- LaSc2In (space group No. 123): DFT-r2SCAN volume 26.4 Å³ per atom
- ordered MgSnAs1.5P0.5 (space group No. 5), Li_Mg center, defect formation energy minimized over growth conditions: r2SCAN+rVV10 with HSE06 band edges formation energy with Fermi level at valence band top (charge 0) 1.49 eV, formation energy with Fermi level at valence band top (charge -1) 1.53 eV